Calculated properties

According to r2SCAN+rVV10, tetragonal Hf$_{3}$SiO$_{8}$ in I$\bar{4}$2m has a unit cell volume (24 atoms) of 251.5 Å³ and a volume per atom of 10.48 Å³.
According to DFT-r2SCAN, L12-ordered Ni$_{3}$Co has a unit-cell volume (4 atoms) of 42.45 Å³.